Simulation summary

rhombohedral Mo2GaC [R3m, no. 160] by r2SCAN -> calculated electronic band gap 0.00 eV [experimental value: Mo2GaC (MAX phase): band gap 0 eV (a metal, no gap)]
Fm-3m Pt(100) on I41/amd Mo2N(001), fit 3 by r2SCAN+rVV10 -> work of separation per unit area 4.32 J m-2, shortest interatomic distance across the interface 2.50 Å, work function difference (film minus the substrate) 2.05 eV
cubic Fr2MnF6 [Fm-3m, no. 225] by r2SCAN+U -> DOS effective mass md* of the conduction band 7.8 mₑ, conduction-band effective DOS at 300 K 5.5e+20 cm⁻³, E(next same-spin CB) − E(lowest CB) 0.02 eV, energy separation to the opposite-spin conduction band minimum 0.67 eV, effective hole mass 4.1 mₑ, valence-band density-of-states effective mass 4.9 mₑ
tetragonal YCuOSe [P4/nmm, no. 129], O vacancy (V_O) by r2SCAN with HSE06 band edges (remark: further charges may be stable) -> (2+/+) thermodynamic transition level above the valence band edge 0.96 eV, (2+/+) thermodynamic transition level below the conduction band edge 1.47 eV, (+/0) thermodynamic transition level above the valence band edge 1.71 eV, donor ionization energy (+/0) 0.72 eV
tetragonal LiAgGa2Te4 [I-4, no. 82] by r2SCAN+rVV10 -> calculated min. direct gap 1.54 eV, calculated band gap with SOC 1.33 eV
KTaI3Cl3 [R3m] by r2SCAN+rVV10 -> average QTAIM charge of K 0.90 e, average QTAIM charge of Ta 2.30 e, average QTAIM charge of I -0.46 e, average QTAIM charge of Cl -0.60 e
orthorhombic Sc2In3Al [Cmmm, no. 65] by r2SCAN -> size of the Al NMR quadrupolar coupling CQ 9.09 MHz, Al NQR frequency ν_NQR (highest line) 2.50 MHz
TaW5 [Cmmm] by HISS (remark: without LO-TO splitting) -> top zone-centre optical mode 239 cm-1